Calculated properties

* wurtzite ZnO in P63mc, Mg on Zn's site next to S on O's site: HSE06 hybrid DFT association energy (Fermi energy at mid-gap, energy cost of separating the pair) -0.31 eV, association energy (Fermi energy at the conduction band edge, energy cost of separating the pair) -0.31 eV, association energy (neutral pair from neutral constituents, energy cost of separating the pair) -0.31 eV
* LaScNi<sub>2</sub>Ga<sub>2</sub> in P-3m1, (10-11) facet, Ni termination above Ga: r2SCAN meta-GGA work function Φ 3.7 eV
* BaCaGa in P4/nmm: r²SCAN+SOC enthalpy of formation -0.3 eV/atom
* Y<sub>3</sub>PdPt<sub>2</sub>In<sub>3</sub> in P-62m: r2SCAN meta-GGA wavelength of the reflectance dip 400 nm, reflectance at the dip minimum 43 %
* RhAsSe in Pca2<sub>1</sub>: HSE06 hybrid DFT calculated smallest direct gap 2.01 eV, calculated E<sub>g</sub>^SOC 1.43 eV
* TlNiInF6 in P312: r2SCAN meta-GGA (remark: doubtful: two programs disagree under PBEsol) m<sub>e</sub>* 2.92 mₑ
* Ac4Be3O9 in P212121: r2SCAN meta-GGA net spin moment 0.0 μB/atom
* SrSn2Te3 in Pmc21: r²SCAN+rVV10 Te 5p-band center vs. VBM (occupied states) -2.46 eV